Computed values

Compound; Space group; Functional; Result
MnSb2; I4/mcm; MACE-MPA-0 (machine-learned potential); volume 20.7 Å³/atom
RbBaUSe4; I4mm; r2SCAN+rVV10; distance to the next valence band of its spin 0.17 eV